{"formula": "Rh6CoCuGa8", "sg": "I4/mmm", "xc": "BEEF-vdW", "remark": "doubtful: it includes the strain energy of another functional's geometry", "ΔE_mix vs. P4/mmm Rh₃CoGa₄ and P4/mmm Rh₃CuGa₄ [meV atom⁻¹]": 10.55}